When ZnGeN2 (Pna21) is measured, the band gap is 3.2 eV. r2SCAN meta-GGA predicts that orthorhombic ZnGeN2 [Pna21] has a band gap at 300 K in r2SCAN of 1.99 eV.
HSE06 hybrid DFT gives Mo3TaW2 [P4mm, tetragonal] a volume of 15.9 Å³ per atom.